Simulation summary

At the HSE level, GaCuOS in P21/c shows a cell volume of 274.6 Å³, a number of atoms in the cell of 16 and a volume per atom of 17.16 Å³. According to GGA-PBEsol, AlGa2In2As5 in R3m has a unit cell volume (hexagonal axes) of 746.0 Å³ and a number of formula units Z of 3.